Calculated properties

Task: estimate the DFT (r2SCAN) result for orthorhombic Al₂La₅ (Ibam).
Answer: ⟨q_Bader⟩(La) 0.66 e and ⟨q_Bader⟩(Al) -1.66 e

Task: estimate the DFT (r2SCAN) result for orthorhombic Zr₆AgN₄ (Cmcm).
Answer: ⟨q_Bader⟩(Ag) -1.96 e, ⟨q_Bader⟩(Zr) 1.64 e and ⟨q_Bader⟩(N) -1.97 e